Simulation summary

We ran SevenNet-l3i5 (machine-learned potential) on Be5Zr in P6/mmm and found that its unit cell volume (6 atoms) is 62.55 Å³.

We ran PET-OMat-S (machine-learned potential) on InGaAl2P4 in P1 and found that its unit-cell volume is 177.2 Å³ and its number of formula units Z is 1.

When hafnium zirconate in Pc is calculated with DFT (PBEsol), the conventional cell volume (12 atoms) is 133.4 Å³.

We ran DFT (PBE) on stishovite (silicon(IV) oxide) in P42/mnm and found that its unit cell volume (6 atoms) is 48.10 Å³.

We ran r2SCAN meta-GGA on zinc blende mercury(II) selenide in F-43m and found that its unit cell volume is 237.5 Å³, its number of formula units Z is 4 and its volume per atom is 29.69 Å³.

When fluorite cadmium difluoride in Fm-3m is calculated with revPBE, the unit cell volume is 170.9 Å³ and the number of formula units Z is 4.

We ran PET-OMat-S (machine-learned potential) on Mn8Ru3Pd in P4/mmm and found that its volume of the conventional unit cell (12 atoms) is 156.9 Å³.

We ran r2SCAN+rVV10 on ZnBr3Cl in C2/c and found that its unit cell volume is 1240 Å³, its number of formula units Z is 8 and its volume per atom is 30.99 Å³.

We ran HSE06 hybrid DFT on Cu2SiSe3 in Cmc21 and found that its unit cell volume is 504.6 Å³ and its number of formula units Z is 4.

When C2H12ClNNa2O8P2 in P21/m is calculated with r2SCAN+rVV10, the volume of the conventional unit cell (56 atoms) is 552.7 Å³ and the volume per atom is 9.870 Å³.

We ran DFT (PBEsol) on B2 ruthenium monoaluminide in Pm-3m and found that its cell volume is 26.48 Å³ and its number of atoms in the cell is 2.

When Cu2AlSi2 in P-3m1 is calculated with MACE-MPA-0 (machine-learned potential), the volume of the unit cell is 74.65 Å³ and the number of atoms in the cell is 5.

We ran r2SCAN+rVV10 on Mn2SbI in P-6m2 and found that its cell volume is 102.2 Å³ and its number of atoms in the cell is 4.

When TaNi2Al2Ge in I4/mmm is calculated with HSEsol, the unit cell volume is 312.0 Å³ and the number of formula units Z is 4.

We ran DFT (PBE) on α-elemental chromium and found that its cell volume (2 atoms) is 23.15 Å³ and its volume per atom is 11.58 Å³.

When KAgTiF7 in P21 is calculated with r2SCAN+U, the unit cell volume is 300.0 Å³, the number of atoms in the cell is 20 and the volume per atom is 15.00 Å³.

We ran r2SCAN meta-GGA on Sc4SbS2 in Cmcm and found that its conventional cell volume (28 atoms) is 571.6 Å³.

When Cu3Ge2Sb5 in I-4m2 is calculated with r2SCAN+rVV10, the volume of the unit cell (20 atoms) is 513.0 Å³ and the volume per atom is 25.65 Å³.

We ran PET-OMAD-S (machine-learned potential) on CSi3 in Pm and found that its unit cell volume is 177.2 Å³ and its number of formula units Z is 3.

We ran SevenNet-0 (machine-learned potential) on LiSb3O8 in C2/m and found that its volume of the conventional unit cell is 351.6 Å³ and its number of atoms in the cell is 24.

When HfB12 in Fm-3m is calculated with DFT-LDA, the unit cell volume is 388.9 Å³, the number of atoms in the cell is 52 and the volume per atom is 7.478 Å³.

When PdP2O6 in Pmna is calculated with vdW-DF2, the cell volume is 248.4 Å³ and the number of atoms in the cell is 18.

We ran r2SCAN meta-GGA on Ba3CaAu in Pm-3m and found that its volume of the conventional unit cell is 269.5 Å³, its number of formula units Z is 1 and its volume per atom is 53.89 Å³.

When Mg2TcO4 in Imma is calculated with HSE06 hybrid DFT, the volume of the unit cell is 308.0 Å³, the number of formula units Z is 4 and the volume per atom is 11.00 Å³.